Calculated properties

r²SCAN+rVV10 gives Zn2In2Se5 (R3m) a ΔV_vac across the monolayer of 3.36 eV, a layer thickness between outermost atomic planes of 13.34 angstrom, a single-layer strain on separation from the parent crystal of -0.2 %, a repeat distance per layer in the bulk of 16.06 angstrom and a nearest atom-pair distance across the interlayer gap of 3.54 angstrom.